compound; symmetry; theory; result
CoWSi; #40; DFT-r2SCAN; "conventional cell volume 286.8 Å³; number of formula units Z 8"
Tl2SeO3; #8; r²SCAN+rVV10; "conventional cell volume (Z = 4) 469.4 Å³; volume per atom 19.56 Å³"